1. ZrTiMo (space group P3m1): HSE06 compression modulus 143 GPa
2. InAsSe (space group #62), temperature: 300: Boltzmann equation in r²SCAN+rVV10 r2SCAN BTE lattice thermal conductivity at room temperature, averaged over x, y and z 4.57 W/m-K, minimum principal component of κ_ph(300 K) from the BTE at the r²SCAN level 1.72 W/m-K, max/min LTC anisotropy at room temperature (DFT-r2SCAN + BTE) 5.64, mean relative phonon linewidth at room temperature (dispersion-corrected r2SCAN) 1.0 %, proportion of κ_lat due to interband phonon tunnelling at room temperature (r2SCAN with vdW interactions) 1.34 %
3. Zr₃Ni₂Pd₂Sb₄ (space group #6), n-type carriers: HSE06 + SOC 300 K Seebeck coefficient when doped to 1e+18 carriers per cubic centimeter -17 μV K⁻¹, 300 K Seebeck coefficient when doped to 1e+19 carriers per cubic centimeter -17 μV K⁻¹, 300 K Seebeck coefficient when doped to 1e+20 carriers per cubic centimeter -18 μV K⁻¹, 300 K Seebeck coefficient when doped to 1e+21 carriers per cubic centimeter -21 μV K⁻¹
4. TiFeCoSi (space group #216), (110) facet: r2SCAN surface energy σ 2.34 J/m^2